{"formula": "YAuS2", "sg": "P63/mmc", "xc": "Boltzmann equation in r²SCAN", "off-diagonal share of the lattice thermal conductivity at room temperature from r2SCAN Boltzmann transport [%]": 2.39, "r2SCAN Boltzmann-transport lattice thermal conductivity anisotropy (highest/lowest direction) at room temperature": 1.23, "minimum over directions of the lattice thermal conductivity κl at room temperature from r2SCAN Boltzmann transport [W m⁻¹ K⁻¹]": 3.95, "r2SCAN Boltzmann-equation mean phonon linewidth relative to frequency at room temperature [%]": 2.43, "lattice thermal conductivity (κxx + κyy + κzz)/3 at room temperature in r2SCAN [W m⁻¹ K⁻¹]": 4.3}
{"formula": "ZnS2O6Cl2", "sg": "P-3", "xc": "r²SCAN+rVV10", "B/G": 1.26, "longitudinal acoustic velocity [km/s]": 3.30, "transverse wave speed cT [km/s]": 2.05, "mean sound velocity vm [km/s]": 2.26, "Debye temperature TD [K]": 257, "minimum lattice thermal conductivity κ_min [W m⁻¹ K⁻¹]": 0.60}